Simulation summary

formula & symmetry & theory & mean altermagnetic spin-splitting energy calculated with the HSE06 hybrid functional [eV] \\
\hline
TiRuO4 & I41md & HSE & 0.175 \\